{"compound": "lizardite-1T (Mg3Si2O9H4)", "method": "r²SCAN+rVV10", "compression modulus [GPa]": 79}
{"compound": "AsO2 (arsenic dioxide)", "space_group": "P-1", "method": "r²SCAN+rVV10", "elastic constant C45 [GPa]": 9.1, "elastic constant C46 [GPa]": -4.7, "elastic constant C56 [GPa]": -9.2}
{"compound": "C10H16B2N2O2", "space_group": "C2/c", "method": "HSE06", "calculated band gap Eg [eV]": 4.49}
{"compound": "Ta2Ga3Al3", "space_group": "P-4m2", "method": "r2SCAN", "density of states at the Fermi level [per eV per atom]": 0.13}
{"compound": "C6H4BClFIO2", "space_group": "P-1", "method": "r²SCAN+rVV10", "electron occupation of the 2p subshell per carbon atom": 2.7, "centre of gravity of the occupied C 2p states with respect to the top of the valence band [eV]": -4.53, "electron occupation of the 1s subshell per hydrogen atom": 0.6, "centre of gravity of the occupied H 1s states with respect to the top of the valence band [eV]": -5.87, "electron occupation of the 2p subshell per boron atom": 1.3, "centre of gravity of the occupied B 2p states with respect to the top of the valence band [eV]": -4.84}
{"compound": "Sc2BiSb", "space_group": "P-6m2", "method": "MACE-MPA-0 (machine-learned potential)", "compression modulus [GPa]": 61}
{"compound": "AlGa7P8", "space_group": "F-43m", "method": "r2SCAN", "valence-band separation Ev1 − Ev2 [eV]": 0.00}
{"compound": "La3AgSiS7", "space_group": "P63", "system": "Si vacancy, in the growth that favours it most", "method": "r²SCAN with HSE06 band edges", "remark": "further charges may be stable", "formation energy (EF = Eg/2) [eV]": 2.19}